First-principles data

When Ta2Pb2CS2 [R-3m] is calculated with r²SCAN, the root mean square Fermi velocity is 8.03 10⁵ m/s, the Drude plasma frequency for E ∥ a is 5.77 eV, the ωp (E ∥ b) is 5.77 eV, the Drude plasma frequency for E ∥ c is 1.69 eV and the r2SCAN Drude plasma frequency averaged in the layer plane is 5.77 eV. We ran r²SCAN on CsPr(CO3)2 [P-1, no. 2] (remark: 4f levels left out) and found that its hull distance is 0.0 meV per atom and its D_calc is 4.34 g/cm^3. We ran r2SCAN+rVV10 on C12H21NO2 [P-1, no. 2] and found that its volume is 7.8 Å³/atom. When MoPt12In3 [P4/mmm, no. 123] is calculated with r²SCAN, the magnetic moment at the Mo site is 0.66 μ_B. When Fm-3m ThGe(100) on Pnnm In4Te3(010) is calculated with r2SCAN+rVV10, the minimum atom–atom distance between film and substrate is 2.83 angstrom and the interface dipole barrier is -0.45 eV. We ran r²SCAN on Ag4Al [I4/m, no. 87] and found that its Vzz at the Ag nucleus is 1.50 ×10²¹ V/m², its Ag-site field-gradient asymmetry parameter is 0.37, its Vzz at the Al nucleus is 0.33 ×10²¹ V/m², its Al-site field-gradient asymmetry parameter is 0.00, its absolute value of eQV_zz/h at the aluminum nucleus is 1.17 MHz and its position of the highest-frequency peak in the aluminum NQR spectrum is 0.350 MHz. When the (211) facet of skutterudite EuFe4P12 (terminated by P over EuFe (out of EuFe2) and P and, on the other side, terminated by Fe (out of EuFe2) over P) is calculated with r²SCAN, the mean specific surface energy is 1.72 J m⁻² and the mean surface stress (fxx + fyy)/2 (tension positive) is -0.5 N/m. When a randomly mixed alloy of Ta2.875Ru0.125N5 [Cmcm, no. 63] is calculated with HSE, the computed bandgap energy is 1.52 eV. We ran r2SCAN+rVV10 on Cs2H2Po [C2/c, no. 15] and found that its mean atoms-in-molecules (AIM) basin volume for Cs is 44.0 Å^3, its mean atoms-in-molecules (AIM) basin volume for H is 11.7 Å^3 and its mean atoms-in-molecules (AIM) basin volume for Po is 70.0 Å^3. When the (100) surface of Ba2Y2O5 [C2/m] is calculated with r²SCAN, the surface energy is 0.57 J m⁻². When P63/mmc Hf(0001) on P4/nmm PbClF(001) is calculated with r2SCAN+rVV10, the minimum atom–atom distance between film and substrate is 2.59 angstrom and the interface dipole barrier is -0.47 eV. We ran vdW-DF-cx on Y2O2Te [I4/mmm, no. 139] (+2% equibiaxial strain in (110), other strain components zero) and found that its harmonic mean of the directional hole effective masses is 0.429 m_e, its strain energy Es is 8.539 meV per atom and its average in-plane stress (tensile positive) is 3.714 GPa. We ran r2SCAN+U+rVV10 on InCrBr2Cl [P4/mmm, no. 123] and found that its E_f is -0.94 eV/atom. When C24H40CoN2Si2 [P-1, no. 2] is calculated with r2SCAN+rVV10, the opposite-spin valence band edge below the VBM is 1.21 eV and the E_CBM(opposite spin) − E_CBM is 0.54 eV. When Hf2Pd2Al [P4/mbm, no. 127] is calculated with r²SCAN, the interband imaginary permittivity ε″ at 3 eV is 14 and the interband imaginary permittivity ε″ at 5 eV is 9.7. We ran r²SCAN on Ni6RhZn [Fmmm, no. 69] and found that its interband ε2 averaged over 800–2500 nm is 61. We ran r²SCAN on LiGdS2 [I4_1/amd, no. 141] and found that its E_f is -2.07 eV/atom. We ran derived from diffusion Monte Carlo on cohesion (with LDA's fixed nodes) and from the RPA on formation and cohesion (on r2SCAN's orbitals) on rutile MgF2 [P4_2/mnm, no. 136] and found that its RPA underestimate of E_coh is 0.22 eV/atom. We ran GGA-PBEsol on Ca2Ni3Sn [R-3m] (remark: without LO-TO splitting) and found that its highest phonon wavenumber at q = 0 (without LO–TO splitting) is 253 1/cm. When Mg3In2Se6 [R3] (at 600 K) is calculated with r2SCAN+rVV10, the a-axis lattice thermal conductivity of a single 100 nm grain is 1.1 W m-1 K-1, the intragrain lattice thermal conductivity along b for a grain size of 100 nm is 1.1 W m-1 K-1 and the lattice contribution to the thermal conductivity along c within one grain of size 100 nm is 1.2 W m-1 K-1. We ran HSE on Zr2Fe2Al [Immm, no. 71] (+3% strain along the [100] axis, no transverse cell relaxation) and found that its lowest zone-center optical phonon frequency (negative if imaginary) is 136.8 1/cm. We ran r²SCAN on SrOsO3 [Pnma, no. 62] (remark: metallic, and in good metals electrons carry most of the heat) and found that its bulk/shear modulus ratio is 2.71, its longitudinal acoustic velocity is 5.83 km/s, its S-wave velocity VS is 2.90 km/s, its Debye velocity is 3.25 km/s, its Debye temperature θD is 419 K and its minimal lattice thermal conductivity (k_min) is 1.2 W m-1 K-1. When HgZn2O3 [Fdd2, no. 43] is calculated with r²SCAN, the D_calc is 7.81 g/cm^3, the signed distance to the hull of all other phases (positive above) is 82 meV per atom and the cohesive energy per atom is 3.13 eV/atom. When Y2Zr4O11 [Cm, no. 8] is calculated with r²SCAN, the volume is 12.2 Å³/atom. We ran GGA-PBEsol on AlAg [P-3m1] (2 + 2 superlattice) and found that its bulk modulus B0 is 101 GPa. When PrTm3S6 [P2_1/m, no. 11] is calculated with r²SCAN, the electron Fröhlich parameter αe is 1.50, the conduction-band polaron binding energy is 57 meV, the m*_pol (electron) is 0.91 m_e, the Frohlich coupling strength for holes is 1.62, the binding energy of the hole polaron is 62 meV and the h⁺ polaron eff. mass is 1.0 m_e. We ran r2SCAN with HSE06 band edges on Fe incorporated on the Ta sublattice (FeTa) in SrGaTaO5 [C2/c, no. 15] and found that its emission FWHM at 300 K for electron capture in charge state -1 is 0.75 eV. When CaYP7O20 [C2/c, no. 15] is calculated with HSE, the computed smallest valence-to-conduction band separation at the same k-point is 7.45 eV and the bandgap calculated with spin–orbit coupling (SOC) is 7.41 eV. We ran r²SCAN on Na2Pd6P [Fm-3m, no. 225] and found that its electron–phonon coupling constant times mean square phonon energy (r2SCAN, including any spin–orbit correction) is 67 meV² and its Allen-Dynes logarithmic average frequency ωln (r2SCAN, any SOC correction included) is 11.9 meV. When Si5C3 [I-42m, no. 121] (under uniaxial strain of +3% in the [001] direction) is calculated with r²SCAN, the unit-cell edge length a is 4.614 angstrom, the lattice parameter c is 9.484 angstrom, the D_calc is 2.903 g/cm^3, the average distance from each atom to its closest neighbor is 1.977 angstrom, the shortest C–X distance (X in the first shell) is 1.931 angstrom and the maximum first-shell bond length around carbon is 1.971 angstrom. We ran r²SCAN on Al on Si's site next to interstitial H in α-quartz SiO2 [P3221] (remark: Al_Si–H_i(-2) is lower with its parts further apart) and found that its charge-state transition level (2-/0) referenced to the VBM is 5.62 eV. When N incorporated on the S sublattice (NS) in Ag3NbSe2S2 [Cmm2, no. 35] (at the chemical potential limit most favorable to the defect) is calculated with r2SCAN+rVV10 with HSE06 band edges (remark: further charges may be stable), the defect formation energy with EF halfway between the VBM and CBM is 2.82 eV.